Computed values

Within r²SCAN and HSE06, MnCr2Se2S2 (F-43m) is found to have a highest longitudinal-optic (LO) polar mode frequency of 348 cm⁻¹.
Within r²SCAN+rVV10, amorphous Si0.056C0.944:H (11 at.% H, mass density 2.723 g cm⁻³) (remark: a learned potential made the glass; this method failed its lab check; its conductivities tend to be low) is found to have a kAF (T = 100 K) of 0.415 W/(m K), a kAF (T = 150 K) of 0.766 W/(m K), a kAF (T = 200 K) of 1.11 W/(m K), a kAF (T = 250 K) of 1.43 W/(m K), a kAF (T = 400 K) of 2.09 W/(m K) and a kAF (T = 500 K) of 2.35 W/(m K).
SrCu2O4(101) (I4_1/a) (a half layer of Cu termination above Sr) was studied in DFT (r2SCAN), where its offset of occupied surface levels above the VB edge equals 0.65 eV and its isotropic part of the surface stress tensor (positive for tension) equals 0.6 N/m.
TiMoGe4 (C2/m) was studied in GAM, where its DOS within ~0.4 eV of EF equals 0.375 states/eV per atom.
Within r²SCAN+D3(BJ), a 2D sheet of Hf3ZrSe6Te2 (Cm) (2 layers) is found to have a cleavage energy Ecl of 0.35 J m⁻².
Within DFT (r2SCAN), LiGeSe2 (P-1) is found to have a heat of formation of -0.74 eV/atom.
Interstitial S in As2SeS2 (P21/c) (in the growth that favours it most) was studied in r²SCAN+rVV10 with HSE06 band edges, where its charge-state +2 formation energy (EF at the VB maximum) equals 0.45 eV, its charge-state +1 formation energy (EF at the VB maximum) equals 0.59 eV, its charge-state 0 formation energy (EF at the VB maximum) equals 0.81 eV and its charge-state -2 formation energy (EF at the VB maximum) equals 4.73 eV.
Within hybrid DFT (HSE06), Sr5Ta4O15(10-10) (P-3c1) (O termination above Sr2TaO2, from the bulk band edges) is found to have a valence band maximum below the vacuum level of 6.73 eV.
6H-cadmium diiodide (P3m1) (at 300 K) was studied in r²SCAN+rVV10, where its 50% thermal conductivity accumulation frequency at 100 nm grain size equals 34 cm⁻¹ and its 90% thermal conductivity accumulation frequency at 100 nm grain size equals 69 cm⁻¹.
C9H5AsS2 (P2_1/c) was studied in r²SCAN+rVV10, where its E_above_hull equals 274 meV per atom, its cohesive energy (E_coh) equals 5.16 eV/atom and its density ρ equals 1.97 g/cm^3.
Within DFT (r2SCAN), Y7Pd3 (P63mc) is found to have an average QTAIM charge of Y of 1.10 e and an average QTAIM charge of Pd of -2.57 e.
Within DFT (r2SCAN), MnPd6Cu (P4/mmm) is found to have a maximum local spin magnetic moment μ_spin within a sphere of 4.17 μB.